Calculated properties

crystal; space group; method; result
Bi2Si2O7; C2/m, no. 12; r2SCAN; "cell volume V 306.0 Å³; number of formula units Z 2; volume per atom 13.91 Å³"
CaScGa3; Cmcm, no. 63; r2SCAN; "volume of the unit cell 422.8 Å³; number of atoms in the cell 20"
NiCr2Se4; Fd-3m, no. 227; PET-OMat-S (machine-learned potential); "unit-cell volume 1092 Å³; number of formula units Z 8"
MgTi5; P-6m2; r2SCAN; volume of the unit cell (6 atoms) 108.1 Å³
AuCu3; Pmmm, no. 47; EAM (force field); "unit cell volume 53.17 Å³; number of atoms in the cell 4; volume per atom 13.29 Å³"
orthorhombic CaCl2; Pnnm, no. 58; r²SCAN+rVV10; "unit cell volume 164.1 Å³; number of atoms in the cell 6"
La2YC6; C2/m; r2SCAN; "unit cell volume (18 atoms) 288.2 Å³; volume per atom 16.01 Å³"
ordered Hg0.2Zn0.8S; R3m, no. 160; Stillinger-Weber (force field); cell volume V (hexagonal axes, 30 atoms) 624.0 Å³
Ga6PSb5; Pmm2, no. 25; r2SCAN; "volume of the unit cell 326.8 Å³; number of formula units Z 1"
Ba2SrCaTe4; I4/mmm, no. 139; r²SCAN+D3(BJ); conventional cell volume (16 atoms) 627.2 Å³
Hf5NbC3; P31m; r2SCAN; "unit-cell volume 143.9 Å³; number of formula units Z 1; volume per atom 15.99 Å³"
GaIn2P3; Cmcm, no. 63; PET-MAD-S 1.6 (machine-learned potential); "unit cell volume 554.4 Å³; number of atoms in the cell 24; volume per atom 23.10 Å³"